Calculated properties

* Sr₉Ni₇O₂₁ [P1]: r2SCAN+U shifted to the HSE06 gap computed E_onset − Eg 0.08 eV, optical absorption edge at 10 μm⁻¹ (direct transitions only) 3.06 eV, α at 589 nm (direct transitions only) 0.00 per μm, theoretical maximum power conversion efficiency of a 0.5 μm thick solar cell from direct absorption 9.3 %
* CsYS4 [P4/nbm]: r2SCAN+rVV10 shifted to the HSE06 gap computed E_onset − Eg 1.21 eV, optical absorption edge at 10 μm⁻¹ (direct transitions only) 3.74 eV, α at 589 nm (direct transitions only) 0.00 per μm, theoretical maximum power conversion efficiency of a 0.5 μm thick solar cell from direct absorption 2.0 %
* Rb₂NaMoOF₅ [Fmm2]: r2SCAN+U shifted to the HSE06 gap computed E_onset − Eg 2.04 eV, optical absorption edge at 10 μm⁻¹ (direct transitions only) 5.23 eV, α at 589 nm (direct transitions only) 0.00 per μm, theoretical maximum power conversion efficiency of a 0.5 μm thick solar cell from direct absorption 0.1 %
* KLiSnS₂ [C2/m]: r2SCAN+rVV10 shifted to the HSE06 gap computed E_onset − Eg 0.11 eV, optical absorption edge at 10 μm⁻¹ (direct transitions only) 3.36 eV, α at 589 nm (direct transitions only) 0.00 per μm, theoretical maximum power conversion efficiency of a 0.5 μm thick solar cell from direct absorption 10.8 %